formula, symmetry, case, method, result
hexagonal LiI₃, #190, -, r2SCAN+D4, ρ_calc 4.23 g/cm³; DOS at EF 0.15 per eV per atom
tetragonal PdHf₂, #139, "+1% biaxial strain in the (001) plane, other dimensions held", PBEsol, basal-plane ρλ 12.19 10⁻¹⁶ Ω m²; out-of-plane (c-axis) ρλ product 12.60 10⁻¹⁶ Ω m²; E_strained − E_unstrained 3.833 meV per atom; direction-averaged in-plane stress σip (positive for tension) 3.256 GPa